{"compound": "Ti₃GeN", "space_group": "Cmcm", "method": "r2SCAN", "λep⟨(ħω)²⟩ in r²SCAN, including any correction for spin–orbit coupling [meV²]": 365, "electron-phonon-coupling-weighted log-average phonon energy [meV]": 27.6}
{"compound": "Ti₂GeSi", "space_group": "P2₁/m", "method": "r2SCAN", "λep⟨(ħω)²⟩ in r²SCAN, including any correction for spin–orbit coupling [meV²]": 114, "ω_log (r2SCAN, with any SOC correction) [meV]": 26.1}